Simulation summary

AuB4 (R-3m) by MACE-MPA-0 (machine-learned potential) -> lowest optical phonon at the zone centre (negative if imaginary) 57.31 cm⁻¹
CrB-type ZrAl (Cmcm) by DFT-LDA -> lowest optical phonon at the zone centre (negative if imaginary) 128.1 cm⁻¹